1. TiCu/diamond(001) interface: r2SCAN interface energy E_int 2.38 J m⁻²
2. hexagonal Hf₅Ge₃(10-10) on top of cubic CdTe(110): r2SCAN+rVV10 (remark: this method failed a lab check: work of separation) ideal work of separation 1.91 J m⁻²
3. In₂S₅ (space group Cc): r2SCAN + SOC undoped conductivity σ divided by scattering time τ at 900 K 0.0011 ×10¹⁸ per Ω m s
4. IrRu₃Sc₄ (space group I4/mmm), 99Ru Mössbauer effect: r2SCAN mean IS (vs. metallic Ru) -0.15 mm/s
5. CuSc5S8 (space group F-43m): r2SCAN (remark: signs depend on the cell's orientation) e14 0.07 C/m2
6. ZnAgPO₄ (space group I-4), (001) biaxial strain, ε = -1.6%: PBEsol+U ε(0) 7
7. BaCo₂P₄O₁₄ (space group P-1): r2SCAN+U Néel temperature 37 K, magnetic ordering temperature in the mean-field approximation 60 K, Weiss constant θ -71 K, magnon bandwidth 8.4 meV, maximum spin-wave velocity 5.4 km s⁻¹, slowest spin-wave velocity vsw 1.6 km s⁻¹
8. non-crystalline Ge₃₀P₁₀Te₄₃Se₁₇: r2SCAN+rVV10 (remark: a learned potential made the glass; this method failed its lab check; its conductivities tend to be low) kAF (T = 100 K) 0.127 W/(m·K), kAF (T = 150 K) 0.133 W/(m·K), kAF (T = 200 K) 0.135 W/(m·K), kAF (T = 250 K) 0.136 W/(m·K), kAF (T = 400 K) 0.137 W/(m·K), kAF (T = 500 K) 0.137 W/(m·K)
9. non-crystalline 40.8Nb₂O₅·49.3SiO₂·9.9TiO₂: r2SCAN+rVV10 (remark: a learned potential made the glass; this method failed its lab check; its conductivities tend to be low) kAF (T = 100 K) 0.377 W/(m·K), kAF (T = 150 K) 0.507 W/(m·K), kAF (T = 200 K) 0.598 W/(m·K), kAF (T = 250 K) 0.666 W/(m·K), kAF (T = 400 K) 0.788 W/(m·K), kAF (T = 500 K) 0.831 W/(m·K)
10. Li2NiW2O8 (space group P-1): r2SCAN+U Li-projected ⟨ωph⟩ 363 cm-1, Ni-projected ⟨ωph⟩ 210 cm-1, W-projected ⟨ωph⟩ 199 cm-1, O-projected ⟨ωph⟩ 482 cm-1
11. Mg4ZrAg5 (space group P4/mmm), -0.5% biaxial strain in the (110) plane: PBEsol V/N 18 A^3/atom
12. Ba3SiO (space group Pnma): r2SCAN+rVV10 coefficient of thermal expansion (CTE) in the a direction at 300 K 3.8 ppm/°C, b-axis CTE at 300 K 13.4 ppm/°C, c-axis CTE at 300 K 19.0 ppm/°C